DFT results

Zr<sub>5</sub>Pb<sub>2</sub>C<sub>3</sub> [No. 166] by r2SCAN meta-GGA → mass density 8.59 g/cm3, formation energy ΔE<sub>cp</sub> relative to the most competing phases -1 meV per atom, E<sub>coh</sub> per atom 6.55 eV/atom, density of states at the Fermi energy 0.29 per eV per atom
HgAs2 [Pna21] by r2SCAN meta-GGA → mass density 7.04 g/cm3, E<sub>coh</sub> per atom 2.03 eV/atom
MgHfZnGa [No. 47] by DFT (PBEsol) → B<sub>0</sub> 96 GPa
YCu<sub>3</sub>Sb<sub>2</sub> [No. 164] by PET-OMAD-S (machine-learned potential) (remark: without LO-TO splitting) → top zone-centre optical mode 187 cm^-1
CrWO4 [Pc] by r2SCAN+U → chromium site moment 2.51 μ_B, tungsten site moment 0.43 μ_B
CuCo<sub>5</sub> [No. 65], (100) plane strained biaxially by +1.5% by DFT-LDA → net spin moment 1.31 μ_B/atom
half-Heusler TiNiSb by DFT (PBEsol) → formation energy -0.54 eV/atom
Ag<sub>2</sub>GaBSe<sub>4</sub> [No. 82], conduction electrons by r2SCAN + spin-orbit coupling → Seebeck coefficient (1e+18 cm⁻³ doping, 900 K) -385 μV K⁻¹, Seebeck coefficient (1e+19 cm⁻³ doping, 900 K) -199 μV K⁻¹, Seebeck coefficient (1e+20 cm⁻³ doping, 900 K) -76 μV K⁻¹
HfPtSe<sub>4</sub> [No. 12] by HSEsol → calculated E<sub>g</sub> (direct) 1.116 eV
MoSnO<sub>4</sub> [No. 198], (001) plane strained biaxially by +1.5% by DD-RSH-CAM → calculated band-gap energy 4.90 eV
rhodium sulfate (Rh<sub>2</sub>(SO<sub>4</sub>)<sub>3</sub>) [No. 148], conduction electrons by r2SCAN + spin-orbit coupling (remark: The electrons are so heavy that they may hop rather than move in bands, which the calculation assumes) → (S²σ/τ)_max at T = 300 K 8.9 ×10¹⁰ W/(m K² s), (S²σ/τ)_max at T = 600 K 8.2 ×10¹⁰ W/(m K² s), (S²σ/τ)_max at T = 900 K 7.4 ×10¹⁰ W/(m K² s)
Be in Ag at 650 K by r2SCAN meta-GGA → Gibbs energy of GB segregation -0.591 eV, solute segregation energy at the strongest trapping site -0.863 eV, volume change per dissolved impurity atom -7.07 Å^3
CuAu<sub>2</sub>InO<sub>6</sub> [No. 15] by HSE06 + spin-orbit coupling → σ/τ (undoped, best-conducting axis, 900 K) 0.00030 ×10¹⁸ per Ω m s, intrinsic conductivity per relaxation time σ/τ at 900 K along the second most conductive axis 0.00020 ×10¹⁸ per Ω m s, smallest principal value of intrinsic σ/τ at 900 K 8.2e-05 ×10¹⁸ per Ω m s
Nb<sub>5</sub>B<sub>6</sub> [No. 65] by r2SCAN meta-GGA → vibrational free energy F<sub>vib</sub> at T = 50 K 78 meV per atom, vibrational free energy F<sub>vib</sub> at T = 100 K 77 meV per atom, vibrational free energy F<sub>vib</sub> at T = 200 K 72 meV per atom, vibrational free energy F<sub>vib</sub> at T = 298 K 60 meV per atom, vibrational free energy F<sub>vib</sub> at T = 600 K -10 meV per atom, vibrational free energy F<sub>vib</sub> at T = 1000 K -157 meV per atom
Sc<sub>4</sub>AsS<sub>4</sub> [No. 87] by r2SCAN meta-GGA → B<sub>0</sub> 79 GPa
CdZn<sub>2</sub>Sb<sub>2</sub> [No. 164] by r2SCAN meta-GGA → mass density 6.705 g/cm3, mean NN distance 2.796 Å, lattice parameter a 4.318 Å, c lattice constant 7.464 Å, average distance between Sb and its 7 nearest neighbours 2.880 Å
BeCd<sub>3</sub>O<sub>4</sub> [No. 121], lattice fixed to that of BeZn<sub>3</sub>O<sub>4</sub> by r2SCAN meta-GGA (remark: without LO-TO splitting) → top zone-centre optical mode 1020 cm^-1
ThTa<sub>2</sub>O<sub>7</sub> [No. 12], conduction electrons by HSE06 + spin-orbit coupling → (S²σ/τ)_max at T = 300 K 9.0 ×10¹⁰ W/(m K² s), (S²σ/τ)_max at T = 600 K 18 ×10¹⁰ W/(m K² s), (S²σ/τ)_max at T = 900 K 26 ×10¹⁰ W/(m K² s)
Rh<sub>2</sub>PdPt [No. 99] by r2SCAN meta-GGA → Rh 4d electron count per atom (filled states) 8.1, DOS-weighted average of E − E<sub>F</sub> over occupied Rh 4d states -3.07 eV, Pd 4d electron count per atom (filled states) 9.2, DOS-weighted average of E − E<sub>F</sub> over occupied Pd 4d states -2.93 eV, Pt 5d electron count per atom (filled states) 8.9, DOS-weighted average of E − E<sub>F</sub> over occupied Pt 5d states -3.51 eV
Ag<sub>3</sub>Zn<sub>8</sub>Ga<sub>2</sub> [No. 166] by r2SCAN meta-GGA → ε<sub>2</sub>^inter(3 eV) 11, ε<sub>2</sub>^inter(5 eV) 3.0
KAu<sub>2</sub>PuBr<sub>8</sub> [No. 2] by r2SCAN+rVV10 → NN Au–Br separation 2.43 Å, NN Pu–Br separation 2.71 Å, NN K–Br separation 3.18 Å
CsYSTe [No. 160] by DFT (PBEsol) → lowest zone-center optical phonon frequency (negative if imaginary) 55.99 cm^-1, average ε<sub>∞</sub> 6.407, directionally averaged long-wavelength refractive index 2.531, optical anisotropy Δn (n<sub>e</sub> − n<sub>o</sub>) -0.329
C<sub>24</sub>H<sub>14</sub>F<sub>12</sub>N<sub>4</sub>O<sub>8</sub>Rh<sub>2</sub> [No. 2] by r2SCAN+rVV10 → effective mass of holes in a direction inclined at 2° to [101] 2.1 m_e, effective mass of holes in a direction inclined at 21° to [10−1] 49 m_e
Ca<sub>4</sub>Hf<sub>4</sub>O<sub>11</sub> [No. 6] by r2SCAN + spin-orbit coupling (remark: The undoped crystal's own electrons and holes change the coefficient by 10 μV/K or more up to 10¹⁸ per cm³ at 900 K, and the second set's often at heavier doping and lower temperature too. Those values hang on the gap, and on giving electrons and holes the same relaxation time. r2SCAN usually makes a gap too narrow. HSE06 gives these bands a gap of 1.52 eV) → σ/τ (undoped, best-conducting axis, 600 K) 0.00078 ×10¹⁸ per Ω m s, σ/τ (undoped, best-conducting axis, 900 K) 0.026 ×10¹⁸ per Ω m s, intrinsic conductivity per relaxation time σ/τ at 600 K along the second most conductive axis 0.00065 ×10¹⁸ per Ω m s, intrinsic conductivity per relaxation time σ/τ at 900 K along the second most conductive axis 0.025 ×10¹⁸ per Ω m s, smallest principal value of intrinsic σ/τ at 600 K 0.00023 ×10¹⁸ per Ω m s, smallest principal value of intrinsic σ/τ at 900 K 0.0083 ×10¹⁸ per Ω m s